Computed values

1. β-SiC, Y-on-Si substitution: r2SCAN with HSE06 band edges (remark: further charges may be stable) zero phonon line (hole capture at charge -1) 1.14 eV, relaxation energy (hole capture at charge -1) 0.37 eV, mean phonon energy (hole capture at charge -1) 39 meV, lower bound on the Huang Rhys factor (hole capture at charge -1) 9.4, classical barrier to nonradiative capture (hole capture at charge -1) 0.41 eV, emission peak if radiative (hole capture at charge -1) 0.77 eV
2. YSc<sub>3</sub>O<sub>6</sub> (space group Ia-3), O vacancy: r2SCAN with HSE06 band edges (remark: further charges may be stable) zero phonon line (hole capture at charge +1) 3.22 eV, mean phonon energy (hole capture at charge +1) 53 meV
3. β-Zn<sub>2</sub>P<sub>2</sub>O<sub>7</sub> (space group C2/m), Al-on-Zn substitution: r2SCAN with HSE06 band edges (remark: further charges may be stable) zero phonon line (hole capture at charge 0) 5.39 eV, relaxation energy (hole capture at charge 0) 1.67 eV, mean phonon energy (hole capture at charge 0) 64 meV, lower bound on the Huang Rhys factor (hole capture at charge 0) 26.3, classical barrier to nonradiative capture (hole capture at charge 0) 2.06 eV, emission peak if radiative (hole capture at charge 0) 3.71 eV
4. ordered In<sub>0.75</sub>Ga<sub>0.25</sub>N (space group Cm), Ga vacancy: r2SCAN with HSE06 band edges zero phonon line (electron capture at charge +2) 0.57 eV, relaxation energy (electron capture at charge +2) 0.42 eV, mean phonon energy (electron capture at charge +2) 52 meV, classical barrier to nonradiative capture (electron capture at charge +2) 0.01 eV
5. BaBi<sub>2</sub>B<sub>4</sub>O<sub>10</sub> (space group P2<sub>1</sub>/c), Ba vacancy: r2SCAN with HSE06 band edges (remark: further charges may be stable) zero phonon line (electron capture at charge -1) 3.40 eV, relaxation energy (electron capture at charge -1) 1.15 eV, mean phonon energy (electron capture at charge -1) 94 meV, classical barrier to nonradiative capture (electron capture at charge -1) 1.10 eV, emission peak if radiative (electron capture at charge -1) 2.25 eV, emission width at 300 K (electron capture at charge -1) 0.80 eV
6. X2-Y2SiO5 (space group C2/c), N on O's site, site 8f at 0.09 0.5 0.14: r2SCAN with HSE06 band edges zero phonon line (electron capture at charge 0) 3.89 eV, relaxation energy (electron capture at charge 0) 1.30 eV, mean phonon energy (electron capture at charge 0) 67 meV, lower bound on the Huang Rhys factor (electron capture at charge 0) 19.3, emission peak if radiative (electron capture at charge 0) 2.59 eV
7. BaBi<sub>2</sub>O<sub>6</sub> (space group P-31m), Sn-on-Bi substitution: r2SCAN with HSE06 band edges zero phonon line (electron capture at charge 0) 1.34 eV, relaxation energy (electron capture at charge 0) 1.25 eV, mean phonon energy (electron capture at charge 0) 50 meV, lower bound on the Huang Rhys factor (electron capture at charge 0) 25.0, classical barrier to nonradiative capture (electron capture at charge 0) 0.00 eV
8. Rb<sub>2</sub>SeI<sub>2</sub>Cl<sub>4</sub> (space group I4/m), Cl vacancy: r2SCAN+rVV10 with HSE06 band edges zero phonon line (electron capture at charge +1) 1.17 eV, classical barrier to nonradiative capture (electron capture at charge +1) 0.01 eV
9. fergusonite LuNbO4 (space group C2/c), interstitial Lu: r2SCAN with HSE06 band edges zero phonon line (hole capture at charge +2) 3.42 eV, relaxation energy (hole capture at charge +2) 0.50 eV, mean phonon energy (hole capture at charge +2) 68 meV, lower bound on the Huang Rhys factor (hole capture at charge +2) 7.3, classical barrier to nonradiative capture (hole capture at charge +2) 4.29 eV, emission peak if radiative (hole capture at charge +2) 2.92 eV
10. orthorhombic BiTaO<sub>4</sub>, Sn-on-Bi substitution: r2SCAN with HSE06 band edges (remark: further charges may be stable) zero phonon line (electron capture at charge 0) 2.57 eV, relaxation energy (electron capture at charge 0) 1.00 eV, mean phonon energy (electron capture at charge 0) 59 meV, lower bound on the Huang Rhys factor (electron capture at charge 0) 16.9, classical barrier to nonradiative capture (electron capture at charge 0) 0.62 eV, emission peak if radiative (electron capture at charge 0) 1.57 eV
11. FePS (space group P2<sub>1</sub>/c), Fe vacancy: r2SCAN with HSE06 band edges (remark: further charges may be stable) zero phonon line (hole capture at charge +1) 0.63 eV, relaxation energy (hole capture at charge +1) 0.10 eV, emission peak if radiative (hole capture at charge +1) 0.53 eV, emission width at 300 K (hole capture at charge +1) 0.17 eV
12. ZnP<sub>2</sub>S<sub>6</sub> (space group C2/c), Zn interstitial: r2SCAN with HSE06 band edges (remark: further charges may be stable) zero phonon line (electron capture at charge +1) 1.63 eV, relaxation energy (electron capture at charge +1) 0.69 eV, mean phonon energy (electron capture at charge +1) 35 meV, lower bound on the Huang Rhys factor (electron capture at charge +1) 19.6, classical barrier to nonradiative capture (electron capture at charge +1) 0.33 eV, emission peak if radiative (electron capture at charge +1) 0.94 eV
13. pyrite PtN<sub>2</sub>, N vacancy: r2SCAN with HSE06 band edges (remark: further charges may be stable) zero phonon line (hole capture at charge -1) 1.35 eV, relaxation energy (hole capture at charge -1) 0.05 eV, emission peak if radiative (hole capture at charge -1) 1.29 eV, emission width at 300 K (hole capture at charge -1) 0.12 eV
14. Cs<sub>3</sub>IO<sub>5</sub> (space group Cmcm), Sr-on-Cs substitution, 8e site (0.27, 0, 0): r2SCAN with HSE06 band edges zero phonon line (hole capture at charge 0) 2.78 eV
15. KNaLaNbO<sub>5</sub> (space group P4/nmm), La vacancy: r2SCAN with HSE06 band edges zero phonon line (electron capture at charge -2) 3.04 eV, relaxation energy (electron capture at charge -2) 1.72 eV, mean phonon energy (electron capture at charge -2) 51 meV, lower bound on the Huang Rhys factor (electron capture at charge -2) 33.9, classical barrier to nonradiative capture (electron capture at charge -2) 0.25 eV, emission peak if radiative (electron capture at charge -2) 1.32 eV
16. Ba<sub>2</sub>Si<sub>3</sub>O<sub>8</sub> (space group P2<sub>1</sub>), Al-on-Si substitution, crystallographic site 2a located at 0.47, 0.53, 0.81: r2SCAN with HSE06 band edges zero phonon line (electron capture at charge 0) 5.06 eV, mean phonon energy (electron capture at charge 0) 63 meV, emission peak if radiative (electron capture at charge 0) 4.05 eV
17. LiNbCl<sub>6</sub> (space group R-3), Nb on the Li site: r2SCAN+rVV10 with HSE06 band edges (remark: further charges may be stable; The perfect crystal gains by a distortion that a defect or a carrier set off in another calculation, so it is probably unstable at 0 K, and these numbers are for the undistorted form) zero phonon line (hole capture at charge +3) 2.28 eV, relaxation energy (hole capture at charge +3) 0.93 eV, mean phonon energy (hole capture at charge +3) 36 meV, lower bound on the Huang Rhys factor (hole capture at charge +3) 26.1, classical barrier to nonradiative capture (hole capture at charge +3) 0.49 eV, emission peak if radiative (hole capture at charge +3) 1.35 eV
18. YF<sub>3</sub> (space group P6<sub>3</sub>/m), Li interstitial: r2SCAN with HSE06 band edges (remark: further charges may be stable) zero phonon line (hole capture at charge 0) 8.78 eV, relaxation energy (hole capture at charge 0) 1.68 eV, mean phonon energy (hole capture at charge 0) 45 meV, lower bound on the Huang Rhys factor (hole capture at charge 0) 37.2, classical barrier to nonradiative capture (hole capture at charge 0) 7.50 eV, emission peak if radiative (hole capture at charge 0) 7.10 eV
19. GaTeCl (space group Pnnm), N-on-Te substitution: r2SCAN+rVV10 with HSE06 band edges (remark: further charges may be stable) zero phonon line (electron capture at charge 0) 2.20 eV, relaxation energy (electron capture at charge 0) 0.56 eV, mean phonon energy (electron capture at charge 0) 30 meV, lower bound on the Huang Rhys factor (electron capture at charge 0) 18.6, classical barrier to nonradiative capture (electron capture at charge 0) 1.21 eV, emission peak if radiative (electron capture at charge 0) 1.64 eV
20. Na<sub>2</sub>PdO<sub>2</sub> (space group Immm), Cl-on-O substitution: r2SCAN with HSE06 band edges (remark: further charges may be stable) zero phonon line (hole capture at charge 0) 1.82 eV, relaxation energy (hole capture at charge 0) 0.48 eV, mean phonon energy (hole capture at charge 0) 58 meV, lower bound on the Huang Rhys factor (hole capture at charge 0) 8.3, classical barrier to nonradiative capture (hole capture at charge 0) 0.92 eV, emission peak if radiative (hole capture at charge 0) 1.34 eV
21. Ca<sub>2</sub>ZrO<sub>4</sub> (space group Pbam), La-on-Ca substitution: r2SCAN with HSE06 band edges (remark: further charges may be stable) zero phonon line (hole capture at charge 0) 4.82 eV, relaxation energy (hole capture at charge 0) 0.98 eV, mean phonon energy (hole capture at charge 0) 65 meV, lower bound on the Huang Rhys factor (hole capture at charge 0) 15.0, classical barrier to nonradiative capture (hole capture at charge 0) 3.77 eV, emission peak if radiative (hole capture at charge 0) 3.84 eV
22. Li<sub>4</sub>P<sub>2</sub>S<sub>6</sub> (space group P-3m1), P vacancy, crystallographic site 2d, x/a = 1/3, y/b = 2/3, z/c = 0.82: r2SCAN with HSE06 band edges (remark: further charges may be stable) zero phonon line (hole capture at charge -1) 2.16 eV, relaxation energy (hole capture at charge -1) 0.81 eV, mean phonon energy (hole capture at charge -1) 34 meV, lower bound on the Huang Rhys factor (hole capture at charge -1) 23.8, classical barrier to nonradiative capture (hole capture at charge -1) 0.56 eV, emission peak if radiative (hole capture at charge -1) 1.35 eV
23. Ca<sub>4</sub>GeN<sub>4</sub> (space group P2<sub>1</sub>/c), Li-on-Ca substitution, 4e site (0.42, 0.24, 0.46): r2SCAN with HSE06 band edges zero phonon line (electron capture at charge 0) 1.78 eV, relaxation energy (electron capture at charge 0) 0.59 eV, mean phonon energy (electron capture at charge 0) 49 meV, lower bound on the Huang Rhys factor (electron capture at charge 0) 12.2, classical barrier to nonradiative capture (electron capture at charge 0) 0.59 eV, emission peak if radiative (electron capture at charge 0) 1.19 eV
24. Sr2SmSbO6 (space group P21/c), V on Sb's site: r2SCAN with HSE06 band edges (remark: further charges may be stable) zero phonon line (hole capture at charge -1) 3.30 eV, relaxation energy (hole capture at charge -1) 0.86 eV, mean phonon energy (hole capture at charge -1) 75 meV, lower bound on the Huang Rhys factor (hole capture at charge -1) 11.5, classical barrier to nonradiative capture (hole capture at charge -1) 1.75 eV, emission peak if radiative (hole capture at charge -1) 2.45 eV